compound; symmetry; theory; result
rhombohedral Au2NbSe; #166; HSE06; "cell volume V (hexagonal axes, Z = 3) 245.1 Å³; volume per atom 20.42 Å³"
CaPd2Ge2; I4/mmm; MACE-MPA-0 (machine-learned potential); "cell volume V 192.3 Å³; number of formula units Z 2"
orthorhombic Zr2CoPt; #26; HSE06; "cell volume V (8 atoms) 140.0 Å³; volume per atom 17.50 Å³"
orthorhombic Na2CdSiO4; #31; r²SCAN; cell volume V (Z = 2) 217.3 Å³
rhombohedral Lu21In6HfN28; #148; r²SCAN; "cell volume V (hexagonal axes) 2197 Å³; number of formula units Z 3; volume per atom 13.08 Å³"
tetragonal TaGe; #141; GGA-PBEsol; cell volume V (8 atoms) 130.1 Å³
orthorhombic Rh5Al3; #65; GGA-PBEsol; "cell volume V (Z = 2) 214.5 Å³; volume per atom 13.40 Å³"
SnSi2Ge4C; Pm; PET-MAD-S 1.6 (machine-learned potential); "cell volume V 161.9 Å³; number of atoms in the cell 8; volume per atom 20.24 Å³"
Tl2Ca2O5; Cmc21; r²SCAN; cell volume V (36 atoms) 508.3 Å³
orthorhombic LaCeSe3; #62; r2SCAN+rVV10; cell volume V (20 atoms) 550.8 Å³
orthorhombic WAlGe; #43; r²SCAN; "cell volume V 357.8 Å³; number of formula units Z 8"
monoclinic Ga3AlAs2Bi2; #8; GGA-PBE; "cell volume V 452.1 Å³; number of formula units Z 2; volume per atom 28.25 Å³"
cubic VMo3; #225; r²SCAN; cell volume V (Z = 4) 240.8 Å³
tetragonal CaSc2Cu3; #123; HSE12s; cell volume V (6 atoms) 116.3 Å³
Ta3VO10; Pm; PET-MAD-S 1.6 (machine-learned potential); cell volume V (Z = 1) 187.1 Å³
Nb4CuInC2; P-6m2; r²SCAN; "cell volume V (8 atoms) 118.7 Å³; volume per atom 14.84 Å³"
Sr4Ca4CuCo7O24; Cm; r2SCAN+U; "cell volume V 872.8 Å³; number of formula units Z 2"
tetragonal Ag3SbTe4; #121; r2SCAN+D3(BJ); cell volume V (Z = 2) 520.4 Å³
triclinic AgGa6Br6Cl5; #1; rev-vdW-DF2; "cell volume V 515.9 Å³; number of atoms in the cell 18"
orthorhombic YSe5; #63; r2SCAN+rVV10; "cell volume V 658.3 Å³; number of formula units Z 4; volume per atom 27.43 Å³"
cubic NbN; #225; GGA-PBE; "cell volume V 87.32 Å³; number of formula units Z 4"
Ba2YO3F; P4/nmm; r²SCAN; "cell volume V 260.5 Å³; number of formula units Z 2"
pyrite-type PdAs2; -; PET-MAD-S 1.6 (machine-learned potential); "cell volume V 221.8 Å³; number of formula units Z 4"
orthorhombic MoRe2B4; #71; PET-OMat-S (machine-learned potential); cell volume V (14 atoms) 134.2 Å³
beta-PtO2; -; SevenNet-l3i5 (machine-learned potential); "cell volume V (6 atoms) 67.16 Å³; volume per atom 11.19 Å³"
LiAlSiS4; I222; HSEsol; cell volume V (Z = 2) 311.4 Å³
tetragonal SrHfSb2Te2; #99; PET-OMAD-S (machine-learned potential); cell volume V (6 atoms) 165.0 Å³
tetragonal Rh2PdZn3; #123; vdW-DF2; cell volume V (Z = 1) 92.03 Å³
trigonal InAl2As3; #156; PET-OMat-S (machine-learned potential); cell volume V (6 atoms) 152.7 Å³
A15 V3Si; #223; GGA-PBEsol; "cell volume V (8 atoms) 100.6 Å³; volume per atom 12.58 Å³"
Ti3AlC; Pm-3m; r2SCAN+rVV10; "cell volume V 71.97 Å³; number of atoms in the cell 5"
monoclinic TiNb5Ni9; #8; PET-OMat-S (machine-learned potential); "cell volume V 408.0 Å³; number of atoms in the cell 30"